{"compound": "VGe", "space_group": "P213", "method": "DFT-r2SCAN", "states at the Fermi level [per eV per atom]": 0.46}
{"compound": "Sr₂(Se₂O₅)(SeO₃)", "space_group": "#2", "method": "DFT-r2SCAN", "electron mass (at 7° from [101]) [m_e]": 1.1, "electron mass (at 22° from [10−1]) [m_e]": 8.2, "electron mass (at 9° from b) [m_e]": 21}
{"compound": "Sr₃BiRhO₆", "space_group": "#167", "method": "DFT-r2SCAN", "rms displacement along one axis at 298 K (Sr) [Å]": 0.078, "rms displacement along one axis at 298 K (Bi) [Å]": 0.073, "rms displacement along one axis at 298 K (Rh) [Å]": 0.058, "rms displacement along one axis at 298 K (O) [Å]": 0.087}
{"compound": "L11 CuNi", "space_group": "#166", "method": "DFT-HSE06", "remark": "doubtful", "lowest optical phonon at the zone centre (negative if imaginary) [cm⁻¹]": 116.1}
{"compound": "Y₄Ir₇Ge₆", "space_group": "#229", "method": "DFT-r2SCAN", "reflectance (450 nm) [%]": 50, "reflectance (550 nm) [%]": 52, "reflectance (633 nm) [%]": 48, "reflectance (650 nm) [%]": 48}
{"compound": "α-B(101̄1) surface", "space_group": "#166", "system": "B-terminated, with B and 2 B beneath", "expt.": "B (phase not stated): work function = 4.45 eV (relatively uncertain value, thermionic emission)", "method": "DFT-r2SCAN", "work function [eV]": 4.72}
{"compound": "Sr₃ScTiO₆", "space_group": "#167", "method": "r2SCANh", "formation energy [eV/atom]": -3.30}
{"compound": "monoclinic La₂CoMnO₆", "system": "T = 300 K", "method": "r2SCAN+U", "lattice thermal conductivity within one 100 nm grain (a) [W/(m K)]": 3.2, "lattice thermal conductivity within one 100 nm grain (b) [W/(m K)]": 3.0, "lattice thermal conductivity within one 100 nm grain (c) [W/(m K)]": 3.0}
{"compound": "Ba2CuIrO6", "space_group": "I4/mmm", "method": "r2SCAN shifted to the HSE06 gap", "refractive index at 589 nm (across c)": 3.80, "refractive index at 589 nm (along c)": 2.88}
{"compound": "BaCo₂Ge₂", "space_group": "#139", "method": "DFT-r2SCAN", "remark": "The state that began with all its spins parallel has lost its moments, and lies 26 meV per spin above this order in r2SCAN, which is far less than parallel spins do in the model. So its spins don't follow the model, and none of these values can be relied on", "Neel temperature [K]": 236, "mean field temperature [K]": 358, "Curie Weiss temperature [K]": -441, "fastest magnon speed [km/s]": 120}
{"compound": "KTl2IrBr8", "space_group": "P2/m", "method": "r2SCAN+rVV10", "unscreened plasma energy of free electrons [eV]": 1.28, "least unscreened plasma energy over polarisations [eV]": 1.13, "lowest plasmon [eV]": 0.66, "width of clear window above plasmon [eV]": 0.11, "sunlight absorbed by an opaque piece [%]": 82, "daylight through a 10 nm film [%]": 79}
{"compound": "Sc₂NiCu₃", "space_group": "#166", "method": "DFT-r2SCAN", "permittivity at 633 nm (ε1)": -5.2, "permittivity at 633 nm (ε2)": 16}
{"compound": "amorphous Sn74Zn17Ge9 oxide", "method": "r2SCAN with HSE06's shift", "remark": "a learned potential made the glass", "refractive index at 633 nm": 2.050}
{"compound": "AgZnAlF₆", "space_group": "#163", "system": "T = 300 K", "method": "DFT-r2SCAN", "median free path (heat carriers) [nm]": 6.3, "median speed (heat carriers) [km/s]": 1.9, "median lifetime (heat carriers) [ps]": 3.6}
{"compound": "Fe₃Co₂Ni", "space_group": "#12", "system": "external pressure of 9 GPa", "method": "DFT-PBEsol", "density of states within about 0.2 eV of the Fermi level [states/eV per atom]": 1.388, "spin polarisation near the Fermi level [%]": 14.89, "largest spin moment on one atom [μB]": 2.247}
{"compound": "Sr6YFe(BO3)6", "space_group": "R-3", "system": "neutral Fe vacancy, Fe-rich", "method": "r2SCAN+U", "formation energy [eV]": 7.84}